Calculated properties

Calculations on Cd2Mn3O8 (C2/m) with r2SCAN+U (remark: the magnetic order is undecided) yield a total spin moment of 9.00 μB per formula unit. With r2SCAN+rVV10, we obtain for In2Cs2ClF5 (No. 107) a net magnetic moment per formula unit of 0.00 μB. Calculations on Ti3ScMnLiO8 (No. 160) with DFT-r2SCAN yield a net moment of 0.00 μB/formula unit. With DFT-r2SCAN, we obtain for Ru2Fe4Co5Ni (I4/mmm) (remark: another spin order may be lower) a net moment of 20.44 μB per formula unit. Calculations on CuCa4B3N6 (No. 229) with r2SCAN+rVV10 yield a magnetic moment per formula unit of 0.00 μB. Calculations on MoTiTe3F (No. 156) with r2SCAN+rVV10 yield a magnetic moment of 1.00 μB per formula unit. With DFT-r2SCAN, we obtain for nickel indium sulfide thiospinel (remark: another spin order may be lower) a magnetic moment of 2.00 μB per formula unit. With DFT-HSE06, we obtain for CdLaCsSe3 (No. 63) a net magnetic moment per formula unit of 0.00 μB.